Computed values

| Crystal | Space group | Method | Result |
|---|---|---|---|
| RbHgMnBr5 | C2/c | DFT-HSE06 | max. abs. magnetic moment per Mn atom (within atomic spheres) 4.42 μB |
| 6R-TaSe2 | R3m | DFT-HSE06 | max. abs. magnetic moment per Ta atom (within atomic spheres) 0.41 μB |
| triclinic C8H9CuN5O3S | P-1 | DFT-HSE06 | max. abs. magnetic moment per Cu atom (within atomic spheres) 0.65 μB |
| Sr2Ir(OH)8 | P21/c | DFT-HSE06 | max. abs. magnetic moment per Ir atom (within atomic spheres) 0.54 μB |
| monoclinic CsCoHP3O10 | C2 | DFT-HSE06 | max. abs. magnetic moment per Co atom (within atomic spheres) 3.19 μB |
| orthorhombic strontium vanadium molybdenum oxide (Sr2VMoO6) | Cmmm | DFT-HSE06 | max. abs. magnetic moment per V atom (within atomic spheres) 0.90 μB; max. abs. magnetic moment per Mo atom (within atomic spheres) 0.87 μB |
| monoclinic ZnFeGe2O6 | C2/c | DFT-HSE06 | max. abs. magnetic moment per Fe atom (within atomic spheres) 3.49 μB |
| tetragonal cesium manganese iodide (Cs2MnI5) | P4/mmm | DFT-HSE06 | max. abs. magnetic moment per Mn atom (within atomic spheres) 4.38 μB |
| cubic CaCu3Fe2Sb2O12 | Pn-3 | DFT-HSE06 | max. abs. magnetic moment per Fe atom (within atomic spheres) 4.07 μB; max. abs. magnetic moment per Cu atom (within atomic spheres) 0.73 μB |
| trigonal scandium chromium iodide (ScCrI6) | P-31m | DFT-HSE06 | max. abs. magnetic moment per Cr atom (within atomic spheres) 3.18 μB |
| monoclinic mercury indium vanadium chloride (HgInVCl6) | C2 | DFT-HSE06 | max. abs. magnetic moment per V atom (within atomic spheres) 1.75 μB |
| monoclinic Li3FeO2F2 | P2/c | DFT-HSE06 | max. abs. magnetic moment per Fe atom (within atomic spheres) 3.95 μB; max. abs. magnetic moment per O atom (within atomic spheres) 0.29 μB |
| monoclinic yttrium iron chromium oxide (YFeCrO5) | P21/c | DFT-HSE06 | max. abs. magnetic moment per Fe atom (within atomic spheres) 3.87 μB; max. abs. magnetic moment per Cr atom (within atomic spheres) 1.63 μB; max. abs. magnetic moment per O atom (within atomic spheres) 0.23 μB |
| triclinic Ca3Cr3(PO4)4 | P-1 | DFT-HSE06 | max. abs. magnetic moment per Cr atom (within atomic spheres) 3.12 μB |
| rhombohedral TaMo2Se4S2 | R3m | DFT-HSE06 | max. abs. magnetic moment per Ta atom (within atomic spheres) 0.38 μB |
| K2AgF5 | C2/c | DFT-HSE06 | max. abs. magnetic moment per Ag atom (within atomic spheres) 0.96 μB; max. abs. magnetic moment per F atom (within atomic spheres) 0.17 μB |